With PET-MAD-S 1.6 (machine-learned potential), we obtain for Hf6PtSn (R-3) a conventional cell volume (hexagonal axes, Z = 3) of 490.3 Å³. Calculations on hexagonal magnesium diboride with SevenNet-0 (machine-learned potential) yield a cell volume V of 28.82 Å³ and a number of formula units Z of 1. Calculations on Rb2TcCl4F2 (C2/m) with r²SCAN+rVV10 yield a cell volume V of 421.6 Å³, a number of atoms in the cell of 18 and a volume per atom of 23.42 Å³. Calculations on LaPtZn (P-62m) with r2SCAN yield a unit cell volume (9 atoms) of 195.8 Å³.